DFT results

| Compound | Symmetry | System | Theory | Result |
|---|---|---|---|---|
| HP-LaPdSn | - | +3% uniaxial deformation along [11-20] | PBEsol | lowest optical phonon at the zone centre (negative if imaginary) 74.63 cm⁻¹ |
| Y6MoO12 | R-3 | - | r2SCAN | lowest optical phonon at the zone centre (negative if imaginary) 111.7 cm⁻¹; mean electronic relative permittivity 4.457; long-wavelength refractive index (mean over directions) 2.111; birefringence (extraordinary less ordinary index) -0.057 |
| Hf2PtSe3STe2 | Cm | - | rVV10 | lowest optical phonon at the zone centre (negative if imaginary) 22.58 cm⁻¹ |
| KNa2As | Fm-3m | - | SevenNet-l3i5+D3(BJ) (machine-learned potential) | lowest optical phonon at the zone centre (negative if imaginary) 106.1 cm⁻¹ |
| LaYSeP | R3m | - | PBEsol | lowest optical phonon at the zone centre (negative if imaginary) 121.2 cm⁻¹; resistivity from phonons at 300 K (in the basal plane) 16.70 μΩ cm; resistivity from phonons at 300 K (along c) 20.22 μΩ cm; electron-phonon coupling constant λ 0.252; electrons' mean free path at 300 K 10.62 nm |
| LuCoIrGe2 | I-4m2 | (001) plane strained biaxially by +0.75% | r2SCAN | lowest optical phonon at the zone centre (negative if imaginary) 89.42 cm⁻¹ |
| V2WMo | Fm-3m | - | LDA | lowest optical phonon at the zone centre (negative if imaginary) 198.6 cm⁻¹ |
| CaSiSeO6 | P312 | fixed CaGeSeO6 cell | HSE06 | lowest optical phonon at the zone centre (negative if imaginary) 172.9 cm⁻¹ |
| GaBNP | P3m1 | (0001) plane strained biaxially by -1.2% | PBEsol | lowest optical phonon at the zone centre (negative if imaginary) 156.3 cm⁻¹; mean lattice thermal conductivity at 300 K 158.9 W/(m K); lattice thermal conductivity across the c axis at 300 K 185.6 W/(m K); lattice thermal conductivity along the c axis at 300 K 105.6 W/(m K); mean lattice thermal conductivity at 300 K with a single isotope of each element 170.6 W/(m K) |